First-principles data

| Compound | Symmetry | Functional | Remark | Result |
|---|---|---|---|---|
| Ba3Sr3Sb2N2 | P6_3/mmc, #194 | r2SCAN+rVV10 shifted to the HSE06 gap | - | calculated optical absorption onset relative to E_g 0.17 eV; direct absorption onset at α = 10 μm⁻¹ 2.15 eV; absorption coefficient at 589 nm from direct transitions 9.1 per μm; ideal solar cell efficiency for a 0.5 μm thick absorber with direct absorption only 29.1 % |
| Cs3Tl2NpCl9 | P-3m1, #164 | r2SCAN+rVV10 shifted to the HSE06 gap | - | calculated optical absorption onset relative to E_g 0.08 eV; direct absorption onset at α = 10 μm⁻¹ 4.25 eV; absorption coefficient at 589 nm from direct transitions 7.9 per μm; ideal solar cell efficiency for a 0.5 μm thick absorber with direct absorption only 25.5 % |
| AgSbS2 | Fdd2, #43 | r2SCAN shifted to the HSE06 gap | - | calculated optical absorption onset relative to E_g 0.13 eV; direct absorption onset at α = 10 μm⁻¹ 1.85 eV; absorption coefficient at 589 nm from direct transitions 19 per μm; ideal solar cell efficiency for a 0.5 μm thick absorber with direct absorption only 28.0 % |
| Li2MnV(PO4)2F2 | P-1, #2 | r2SCAN+U shifted to the HSE06 gap | - | calculated optical absorption onset relative to E_g 0.06 eV; direct absorption onset at α = 10 μm⁻¹ 2.55 eV; absorption coefficient at 589 nm from direct transitions 0.00 per μm; ideal solar cell efficiency for a 0.5 μm thick absorber with direct absorption only 7.9 % |
| Tl2PbI2Br2 | I4/mmm | r2SCAN shifted to the HSE06 gap+SOC | - | calculated optical absorption onset relative to E_g 0.00 eV; direct absorption onset at α = 10 μm⁻¹ 2.75 eV; absorption coefficient at 589 nm from direct transitions 3.5 per μm; ideal solar cell efficiency for a 0.5 μm thick absorber with direct absorption only 29.1 % |
| AuSeO3 | P-1, #2 | r2SCAN+rVV10 shifted to the HSE06 gap | - | calculated optical absorption onset relative to E_g 0.40 eV; direct absorption onset at α = 10 μm⁻¹ 2.93 eV; absorption coefficient at 589 nm from direct transitions 4.8 per μm; ideal solar cell efficiency for a 0.5 μm thick absorber with direct absorption only 19.9 % |
| SrYCuSe3 | P2_1/m, #11 | r2SCAN+rVV10 shifted to the HSE06 gap | - | calculated optical absorption onset relative to E_g 0.90 eV; direct absorption onset at α = 10 μm⁻¹ 3.27 eV; absorption coefficient at 589 nm from direct transitions 0.32 per μm; ideal solar cell efficiency for a 0.5 μm thick absorber with direct absorption only 10.1 % |
| BaPdThSe3 | Cmcm, #63 | r2SCAN+rVV10 shifted to the HSE06 gap | - | calculated optical absorption onset relative to E_g 0.47 eV; direct absorption onset at α = 10 μm⁻¹ 2.65 eV; absorption coefficient at 589 nm from direct transitions 3.7 per μm; ideal solar cell efficiency for a 0.5 μm thick absorber with direct absorption only 19.9 % |
| RbKNbF6 | P-31c, #163 | r2SCAN shifted to the HSE06 gap | - | calculated optical absorption onset relative to E_g 4.40 eV; direct absorption onset at α = 10 μm⁻¹ 8.21 eV; absorption coefficient at 589 nm from direct transitions 0.00 per μm; ideal solar cell efficiency for a 0.5 μm thick absorber with direct absorption only 0.4 % |
| RbK2Cu3P2 | R-3m | r2SCAN shifted to the HSE06 gap | - | calculated optical absorption onset relative to E_g 0.02 eV; direct absorption onset at α = 10 μm⁻¹ 2.45 eV; absorption coefficient at 589 nm from direct transitions 1.2 per μm; ideal solar cell efficiency for a 0.5 μm thick absorber with direct absorption only 20.3 % |
| TlIn2TiI6 | P1, #1 | r2SCAN+U+rVV10 shifted to the HSE06 gap | - | calculated optical absorption onset relative to E_g 0.07 eV; direct absorption onset at α = 10 μm⁻¹ 2.78 eV; absorption coefficient at 589 nm from direct transitions 8.3 per μm; ideal solar cell efficiency for a 0.5 μm thick absorber with direct absorption only 23.8 % |
| KTb2CuS4 | Cmcm, #63 | r2SCAN shifted to the HSE06 gap | 4f levels left out | calculated optical absorption onset relative to E_g 0.38 eV; direct absorption onset at α = 10 μm⁻¹ 3.69 eV; absorption coefficient at 589 nm from direct transitions 0.018 per μm; ideal solar cell efficiency for a 0.5 μm thick absorber with direct absorption only 10.4 % |
| C20H10N4O2 | P-1, #2 | r2SCAN+rVV10 shifted to the HSE06 gap | - | calculated optical absorption onset relative to E_g 0.01 eV; direct absorption onset at α = 10 μm⁻¹ 1.93 eV; ideal solar cell efficiency for a 0.5 μm thick absorber with direct absorption only 18.8 % |
| V2O3(OH)2 | C2/m, #12 | r2SCAN+U+rVV10 shifted to the HSE06 gap | - | calculated optical absorption onset relative to E_g 0.34 eV; direct absorption onset at α = 10 μm⁻¹ 2.77 eV; absorption coefficient at 589 nm from direct transitions 0.00 per μm; ideal solar cell efficiency for a 0.5 μm thick absorber with direct absorption only 8.4 % |
| Li3Mn2CrO6 | C2/m, #12 | r2SCAN+U shifted to the HSE06 gap | - | calculated optical absorption onset relative to E_g 0.26 eV; direct absorption onset at α = 10 μm⁻¹ 4.66 eV; absorption coefficient at 589 nm from direct transitions 0.00 per μm; ideal solar cell efficiency for a 0.5 μm thick absorber with direct absorption only 7.9 % |
| Si2Te3S | Cm, #8 | r2SCAN+rVV10 shifted to the HSE06 gap | - | calculated optical absorption onset relative to E_g 0.69 eV; direct absorption onset at α = 10 μm⁻¹ 2.68 eV; absorption coefficient at 589 nm from direct transitions 1.2 per μm; ideal solar cell efficiency for a 0.5 μm thick absorber with direct absorption only 14.8 % |
| Sr3Co2TaO9 | C2, #5 | r2SCAN+U shifted to the HSE06 gap | - | calculated optical absorption onset relative to E_g 0.03 eV; direct absorption onset at α = 10 μm⁻¹ 1.42 eV; absorption coefficient at 589 nm from direct transitions 22 per μm; ideal solar cell efficiency for a 0.5 μm thick absorber with direct absorption only 31.8 % |
| TlCa2PuBr8 | P2/m, #10 | r2SCAN+rVV10 shifted to the HSE06 gap | - | calculated optical absorption onset relative to E_g 1.58 eV; direct absorption onset at α = 10 μm⁻¹ 5.22 eV; absorption coefficient at 589 nm from direct transitions 0.00 per μm; ideal solar cell efficiency for a 0.5 μm thick absorber with direct absorption only 0.8 % |
| Sb2O5 | C2/c, #15 | r2SCAN shifted to the HSE06 gap | - | calculated optical absorption onset relative to E_g 0.22 eV; direct absorption onset at α = 10 μm⁻¹ 4.07 eV; absorption coefficient at 589 nm from direct transitions 0.00 per μm; ideal solar cell efficiency for a 0.5 μm thick absorber with direct absorption only 11.0 % |
| KCeAgTe3 | P2_1/m, #11 | r2SCAN+rVV10 shifted to the HSE06 gap | - | calculated optical absorption onset relative to E_g 0.07 eV; direct absorption onset at α = 10 μm⁻¹ 1.55 eV; absorption coefficient at 589 nm from direct transitions 34 per μm; ideal solar cell efficiency for a 0.5 μm thick absorber with direct absorption only 21.8 % |
| C16H9N3O2S2 | P21 | r2SCAN+rVV10 shifted to the HSE06 gap | - | calculated optical absorption onset relative to E_g 0.05 eV; direct absorption onset at α = 10 μm⁻¹ 2.29 eV; absorption coefficient at 589 nm from direct transitions 0.00 per μm; ideal solar cell efficiency for a 0.5 μm thick absorber with direct absorption only 17.5 % |
| CeCdAsO | P4/nmm, #129 | r2SCAN shifted to the HSE06 gap | - | calculated optical absorption onset relative to E_g 0.11 eV; direct absorption onset at α = 10 μm⁻¹ 2.70 eV; absorption coefficient at 589 nm from direct transitions 8.3 per μm; ideal solar cell efficiency for a 0.5 μm thick absorber with direct absorption only 23.1 % |
| In2Se5 | C2/c, #15 | r2SCAN+rVV10 shifted to the HSE06 gap | - | calculated optical absorption onset relative to E_g 0.10 eV; direct absorption onset at α = 10 μm⁻¹ 2.72 eV; absorption coefficient at 589 nm from direct transitions 2.1 per μm; ideal solar cell efficiency for a 0.5 μm thick absorber with direct absorption only 21.6 % |
| Ce2SbS5Br | P2_1/c, #14 | r2SCAN shifted to the HSE06 gap | - | calculated optical absorption onset relative to E_g 0.08 eV; direct absorption onset at α = 10 μm⁻¹ 4.27 eV; absorption coefficient at 589 nm from direct transitions 0.00 per μm; ideal solar cell efficiency for a 0.5 μm thick absorber with direct absorption only 4.7 % |
| CuFeBr4 | C2221 | r2SCAN+U+rVV10 shifted to the HSE06 gap | - | calculated optical absorption onset relative to E_g 0.02 eV; direct absorption onset at α = 10 μm⁻¹ 2.03 eV; absorption coefficient at 589 nm from direct transitions 28 per μm; ideal solar cell efficiency for a 0.5 μm thick absorber with direct absorption only 21.2 % |
| Cs2CuNiCl6 | I4/mmm, #139 | r2SCAN+U+rVV10 shifted to the HSE06 gap | - | calculated optical absorption onset relative to E_g 0.33 eV; direct absorption onset at α = 10 μm⁻¹ 2.75 eV; absorption coefficient at 589 nm from direct transitions 0.00 per μm; ideal solar cell efficiency for a 0.5 μm thick absorber with direct absorption only 7.8 % |
| Ca3SbP | Cmcm, #63 | r2SCAN+rVV10 shifted to the HSE06 gap | - | calculated optical absorption onset relative to E_g 0.31 eV; direct absorption onset at α = 10 μm⁻¹ 2.38 eV; absorption coefficient at 589 nm from direct transitions 7.5 per μm; ideal solar cell efficiency for a 0.5 μm thick absorber with direct absorption only 24.9 % |
| Ca2NbN3 | C2/c, #15 | r2SCAN shifted to the HSE06 gap | - | calculated optical absorption onset relative to E_g 0.53 eV; direct absorption onset at α = 10 μm⁻¹ 2.98 eV; absorption coefficient at 589 nm from direct transitions 0.00 per μm; ideal solar cell efficiency for a 0.5 μm thick absorber with direct absorption only 8.2 % |
| Sr2FeCrAsO3 | P4/nmm | r2SCAN shifted to the HSE06 gap | - | calculated optical absorption onset relative to E_g 0.11 eV; direct absorption onset at α = 10 μm⁻¹ 2.20 eV; absorption coefficient at 589 nm from direct transitions 3.7 per μm; ideal solar cell efficiency for a 0.5 μm thick absorber with direct absorption only 28.4 % |
| Rb2CuP | Cmcm, #63 | r2SCAN+rVV10 shifted to the HSE06 gap | - | calculated optical absorption onset relative to E_g 0.51 eV; direct absorption onset at α = 10 μm⁻¹ 2.70 eV; absorption coefficient at 589 nm from direct transitions 0.61 per μm; ideal solar cell efficiency for a 0.5 μm thick absorber with direct absorption only 16.8 % |
| EuAsO2Br | P2_1/m, #11 | r2SCAN shifted to the HSE06 gap | - | calculated optical absorption onset relative to E_g 0.03 eV; direct absorption onset at α = 10 μm⁻¹ 2.56 eV; absorption coefficient at 589 nm from direct transitions 0.00 per μm; ideal solar cell efficiency for a 0.5 μm thick absorber with direct absorption only 13.4 % |
| C16H11N4O3Re | P-1, #2 | r2SCAN+rVV10 shifted to the HSE06 gap | - | calculated optical absorption onset relative to E_g 0.04 eV; direct absorption onset at α = 10 μm⁻¹ 3.08 eV; absorption coefficient at 589 nm from direct transitions 0.00 per μm; ideal solar cell efficiency for a 0.5 μm thick absorber with direct absorption only 7.4 % |